{"formula": "ZrF", "sg": "P42/mmc", "xc": "GGA-PBEsol", "unit-cell volume [Å³]": 63.42, "number of atoms in the cell": 4, "volume per atom [Å³]": 15.85}
{"formula": "SrO2", "sg": "Pa-3", "xc": "r²SCAN+rVV10", "unit-cell volume [Å³]": 188.2, "number of atoms in the cell": 12}
{"formula": "In3Al5P6Bi2", "sg": "R3m", "xc": "PET-MAD-S 1.6 (machine-learned potential)", "cell volume V (hexagonal axes, 48 atoms) [Å³]": 1197}
{"formula": "Ni8PtFeMn2", "sg": "Cm", "xc": "GGA-PBEsol", "unit cell volume (Z = 2) [Å³]": 269.4, "volume per atom [Å³]": 11.22}
{"formula": "IrNiBaSi2", "sg": "I-4m2", "xc": "r2SCAN meta-GGA", "cell volume [Å³]": 201.7, "number of formula units Z": 2}
{"formula": "Ca2GeAl", "sg": "Cmcm", "xc": "MS-B86bl", "volume of the unit cell [Å³]": 395.7, "number of atoms in the cell": 16}
{"formula": "Cu3NiTi4", "sg": "P4mm", "xc": "SevenNet-0 (machine-learned potential)", "volume of the conventional unit cell [Å³]": 114.2, "number of atoms in the cell": 8, "volume per atom [Å³]": 14.27}
{"formula": "Nb3CN2", "sg": "Cm", "xc": "GGA-PBEsol", "volume of the unit cell [Å³]": 130.1, "number of atoms in the cell": 12, "volume per atom [Å³]": 10.84}